cesium tetrachloroaurate(III) [C2/c, #15] by r²SCAN+rVV10 → mean Cs Bader volume 36.7 Å^3, mean Au Bader volume 20.6 Å^3, mean Cl Bader volume 30.7 Å^3
Mo2TiC2 [C2/c, #15] by r2SCAN meta-GGA → absorption cross section per unit volume of a small sphere in water from 400 to 700 nm 12 μm²/μm³, absorption cross section per unit volume of a small sphere in water from 700 to 1350 nm 4.2 μm²/μm³
AgCuAl4 [P4/mmm] by r2SCAN meta-GGA → lattice parameter a 4.105 Å, cell parameter along the c axis 6.080 Å, calculated density 4.527 g/cm³, average nearest-neighbor distance ⟨d_NN⟩ 2.504 Å, mean interatomic distance between aluminum and its 10 nearest neighbouring atoms 2.792 Å
Hf4Cu2S [C2/m] by r2SCAN meta-GGA → n(Hf 5d) per atom summed over filled states 3.2, occupied Hf 5d band centre relative to E_F -2.26 eV, n(Cu 3d) per atom summed over filled states 9.6, occupied Cu 3d band centre relative to E_F -3.76 eV, n(S 3p) per atom summed over filled states 4.3, occupied S 3p band centre relative to E_F -6.38 eV
B4AlP3Sb2 [Imm2, #44] by DFT (PBEsol) → atomic volume 15.5 Å³ per atom
Ga4BeNiNa2As3 [R3m, #160] by r2SCAN meta-GGA → atomic volume 19.1 Å³ per atom
A15 vanadium-gallium [Pm-3n, #223] by LAK → V spin moment 1.44 Bohr magnetons
C13H14O5 [P21, #4] by r²SCAN+rVV10 → atomic volume 8.5 Å³ per atom